Computed values

At the r2SCAN+rVV10 level, F-43m SiC (100)/I-4m2 KGa3 (112) shows a minimum interfacial distance of 1.91 Å. At the r2SCAN+rVV10 level, Pnma PdSi (111)/I-43d Th3Sb4 (110) shows a minimum interfacial distance of 2.65 Å and an interfacial dipole of 0.11 eV. At the r2SCAN+rVV10 level, Im-3m Ta(110) on C2/c Ta2O5(100) shows a minimum interfacial distance of 1.98 Å and an interfacial dipole of 0.157 eV. At the r2SCAN+rVV10 level, R-3m Bi (0001)/P2_1/c GeS2 (001) shows a minimum interfacial distance of 3.34 Å and an interfacial dipole of -0.08 eV.